DFT results

Formula; Symmetry; Method; Result
La2Cu5Ge3; P4mm, no. 99; r²SCAN; "unit-cell volume 178.6 Å³; number of formula units Z 1; volume per atom 17.86 Å³"
LiMgIn; Pmma; GGA-PBEsol; unit-cell volume (Z = 4) 245.5 Å³
InGaPSb; Cm, no. 8; WC; "unit-cell volume 437.8 Å³; number of atoms in the cell 16"
In3Al2P4Sb; R3m, no. 160; GGA-PBEsol; "unit-cell volume (hexagonal axes) 747.0 Å³; number of atoms in the cell 30"